Calculated properties

Formula & Symmetry & Theory & Magnetic moment per formula unit [μB] \\
\hline
MnAu2 & I4/mmm & HISS & 4.45 \\
tetragonal MgCu$_2$GeSe$_4$ & I-4, No. 82 & r2SCAN+rVV10 & 0.00 \\